Calculated properties

Formula; Space group; Method; Result
La2PaPuN6; P21/c; r2SCAN; net magnetic moment 0.00 μB/formula unit
Heusler MnRh2Ge; Fm-3m; r2SCAN; magnetic moment 5.02 μB/formula unit
PtFe2; C2/m; r2SCAN; magnetic moment per formula unit 6.4 μB
Ga2Fe5Ge; I4/mmm; r2SCAN; total spin moment 0.00 μB per formula unit